DFT results

Within r2SCAN+rVV10, CuBiSe (space group Pnma) is found to have a conventional cell volume (Z = 4) of 309.8 Å³ and a volume per atom of 25.82 Å³.
IrSe₂ (space group P4₂/mnm) was studied in GGA-PBEsol, where its conventional cell volume (Z = 2) equals 122.8 Å³.
Within GGA-PBEsol, Ti₂MgC (space group R3m) is found to have a unit cell volume (hexagonal axes, Z = 3) of 181.8 Å³.
Rh₄TiCd₃ (space group P4/mmm) was studied in TM, where its cell volume V (8 atoms) equals 125.6 Å³ and its volume per atom equals 15.70 Å³.
Within r²SCAN, Ru₂Sc (space group P6₃/mmc) is found to have a unit cell volume (Z = 4) of 194.4 Å³.
Within r²SCAN, Rh₆MnCr (space group P6̄m2) is found to have a unit-cell volume (Z = 1) of 108.9 Å³.
Within r²SCAN, Sr2NiBiO6 (space group I4/mmm) is found to have a volume of the unit cell (20 atoms) of 256.1 Å³.
Within r²SCAN, ZnTa₃ (space group Pm3̄n) is found to have a unit cell volume of 136.5 Å³ and a number of formula units Z of 2.
Within HSE, Ag₂Ir₄Cd₅Mg (space group I4/mmm) is found to have a unit cell volume of 407.7 Å³ and a number of formula units Z of 2.
Within GGA-PBE, gamma′-AlCu₃ is found to have a conventional cell volume of 100.3 Å³ and a number of atoms in the cell of 8.
Within r²SCAN, NaU2Hf4P7 (space group C2/m) is found to have a cell volume V (Z = 6) of 1658 Å³.
Sr₂K₄Sb₂O (space group I4/mmm) was studied in r²SCAN, where its conventional cell volume (Z = 2) equals 549.4 Å³.
IrRuNiAl3 (space group P3m1) was studied in GGA-PBEsol, where its volume of the unit cell (Z = 1) equals 76.80 Å³ and its volume per atom equals 12.80 Å³.
t-HfO₂ was studied in PET-OMAD-S (machine-learned potential), where its unit cell volume (Z = 2) equals 65.19 Å³ and its volume per atom equals 10.87 Å³.
Within GGA-PBEsol, Ag₂YMg (space group Fm3̄m) is found to have a unit cell volume of 327.4 Å³, a number of formula units Z of 4 and a volume per atom of 20.46 Å³.
MgAs4 (space group P21/c) was studied in GGA-PBEsol, where its cell volume V (Z = 2) equals 230.2 Å³ and its volume per atom equals 23.02 Å³.
C14 Laves phase NbFe2 (space group P63/mmc) was studied in GGA-PBE, where its conventional cell volume equals 156.5 Å³, its number of atoms in the cell equals 12 and its volume per atom equals 13.04 Å³.
B6O (space group R-3m) was studied in r2SCAN+D3, where its unit-cell volume (hexagonal axes) equals 304.5 Å³ and its number of formula units Z equals 6.
SiGeO4 (space group Cc) was studied in GGA-PBEsol, where its unit cell volume equals 374.9 Å³ and its number of formula units Z equals 4.
Within r2SCAN+rVV10, Ac₃NCl₆ (space group P1̄) is found to have a unit cell volume of 571.0 Å³ and a number of atoms in the cell of 20.
Within GGA-PBE, Dy4Ni3Ge7P (space group Pmm2) is found to have a volume of the unit cell of 275.6 Å³ and a number of atoms in the cell of 15.
Within r²SCAN, CsBe2(BO3)F2 (space group R32) is found to have a unit cell volume (hexagonal axes, Z = 3) of 367.7 Å³.
Ni₂CoMn (space group C2/m) was studied in PET-OMat-S (machine-learned potential), where its unit-cell volume (8 atoms) equals 90.64 Å³.
Within GGA-PBEsol, Ta2IrCo2 (space group P4/mbm) is found to have a volume of the conventional unit cell of 136.5 Å³ and a number of atoms in the cell of 10.